First-principles data

## π-ErBO3
r²SCAN results
conventional cell volume: 634.2 Å³
number of formula units Z: 12

## TiMoC2 (space group Pmm2)
GGA-PBEsol results
unit cell volume: 41.38 Å³
number of atoms in the cell: 4
volume per atom: 10.35 Å³